First-principles data

Q: What does HSE06 hybrid DFT give for Na on Zn's site next to S on O's site in wurtzite ZnO (P63mc)?
A: The metastable (4+/3+) charge transition level above the VBM is 0.18 eV, the metastable (4+/3+) charge transition level below the CBM is 2.35 eV, the metastable (3+/2+) charge transition level above the VBM is 1.31 eV, the metastable (3+/2+) charge transition level below the CBM is 1.22 eV, the metastable (2+/1+) charge transition level above the VBM is 0.28 eV and the metastable (2+/1+) charge transition level below the CBM is 2.25 eV.

Task: estimate the HSE06 hybrid DFT result for the Cu_i-N_O complex in monoclinic HfO2 (remark: the host may rearrange around N_O–Cu_i(-2)).
Answer: metastable (1-/2-) charge transition level above the VBM 4.93 eV and metastable (1-/2-) charge transition level below the CBM 0.75 eV

Task: estimate the r2SCAN meta-GGA result for the V_Sc-V_O complex in bixbyite Sc2O3 (remark: the host may rearrange around v_O–v_Sc(+2)).
Answer: metastable (2+/1+) charge transition level above the VBM 0.83 eV

Task: estimate the r2SCAN meta-GGA result for the F_C-B_Si complex in 4H-SiC.
Answer: metastable (2+/1+) charge transition level above the VBM 1.31 eV and metastable (1+/0) charge transition level above the VBM 1.39 eV

Q: What does r2SCAN meta-GGA give for Ga on Hf's site next to Ta on Hf's site in HfZrO4 (Pc) (an ordered alloy)?
A: The metastable (2-/3-) charge transition level above the VBM is 4.50 eV.

Q: What does PBE0 give for Ge on Al's site in alpha-Al2O3 (R-3c)?
A: The metastable (1+/0) charge transition level above the VBM is 6.32 eV, the metastable (0/1-) charge transition level above the VBM is 5.64 eV and the metastable (1-/2-) charge transition level above the VBM is 8.19 eV.

Q: What does r2SCAN meta-GGA give for the V_O-Si_Ga complex in beta-Ga2O3 (remark: Si_Ga–v_O(+3) has rearranged away from the named sites)?
A: The metastable (3+/2+) charge transition level above the VBM is 2.95 eV.

Task: estimate the r2SCAN meta-GGA result for the V_As-O_As complex in As1 Ga1 (remark: the host may rearrange around O_As–v_As(+2); O_As–v_As can rearrange into a lower defect).
Answer: metastable (2+/1+) charge transition level above the VBM 0.21 eV

Q: What does HSE06 hybrid DFT give for the V_O-Si_Y complex in bixbyite Y2O3?
A: The metastable (2-/3-) charge transition level above the VBM is 4.98 eV and the metastable (2-/3-) charge transition level below the CBM is 0.68 eV.

Q: What does r2SCAN meta-GGA give for the F_i-C_Si complex in zinc-blende Si0.5Ge0.5 (ordered arrangement of the alloy atoms) (remark: the host may rearrange around C_Si–F_i(0); C_Si–F_i(-1) can rearrange into a lower defect)?
A: The metastable (0/1-) charge transition level above the VBM is 0.29 eV.

Q: What does HSE06 hybrid DFT give for the H_i-V_In complex in monoclinic Ga1 In1 O4 Zn1 (P2/m, no. 10) (ordered arrangement of the alloy atoms) (remark: the host may rearrange around v_In–H_i(+1); the host may rearrange around v_In–H_i(0))?
A: The metastable (1+/0) charge transition level above the VBM is 1.43 eV and the metastable (1+/0) charge transition level below the CBM is 1.55 eV.

Q: What does HSE06 hybrid DFT give for the H_i-V_Hf complex in hafnon (HfSiO4)?
A: The metastable (0/1-) charge transition level above the VBM is 1.17 eV, the metastable (0/1-) charge transition level below the CBM is 6.07 eV, the metastable (1-/2-) charge transition level above the VBM is 2.08 eV, the metastable (1-/2-) charge transition level below the CBM is 5.16 eV, the metastable (2-/3-) charge transition level above the VBM is 1.71 eV and the metastable (2-/3-) charge transition level below the CBM is 5.53 eV.

Q: What does HSE06 hybrid DFT give for the V_Te-As_Te complex in Cd1 Te1 (remark: the host may rearrange around As_Te–v_Te(-1))?
A: The metastable (0/1-) charge transition level above the VBM is 0.85 eV and the metastable (0/1-) charge transition level below the CBM is 0.66 eV.

Task: estimate the HSE06 hybrid DFT result for Li_i in alpha-quartz SiO2 (P3221, no. 154) (remark: the host may rearrange around Li_i(-1)).
Answer: metastable (0/1-) charge transition level above the VBM 6.10 eV and metastable (0/1-) charge transition level below the CBM 1.69 eV

Q: What does r2SCAN meta-GGA give for the V_Ge-Hf_Ge complex in α-quartz GeO2 (remark: Hf_Ge–v_Ge(-4) may not be converged)?
A: The metastable (3-/4-) charge transition level above the VBM is 3.40 eV.

Task: estimate the r2SCAN meta-GGA result for the Na_Mg-Ga_Mg complex in Mg1 O1.
Answer: metastable (0/1-) charge transition level above the VBM 5.46 eV and metastable (1-/2-) charge transition level above the VBM 5.11 eV

Q: What does HSE06 hybrid DFT give for the V_Ga-Cd_Ga complex in Ga1 N1 (remark: Cd_Ga–v_Ga can rearrange into a lower defect)?
A: The metastable (1-/2-) charge transition level above the VBM is 1.72 eV and the metastable (1-/2-) charge transition level below the CBM is 1.48 eV.

Q: What does r2SCAN meta-GGA give for the H_i-Hf_Al complex in Al1 N1?
A: The metastable (2+/1+) charge transition level above the VBM is 2.68 eV and the metastable (1+/0) charge transition level above the VBM is 0.85 eV.

Task: estimate the HSE06 hybrid DFT result for the V_In-N_P complex in In1 P1 (remark: N_P–v_In(+1) can rearrange into a lower defect; the host may rearrange around N_P–v_In(+1); N_P–v_In can rearrange into a lower defect).
Answer: metastable (2+/1+) charge transition level above the VBM 0.21 eV and metastable (2+/1+) charge transition level below the CBM 1.14 eV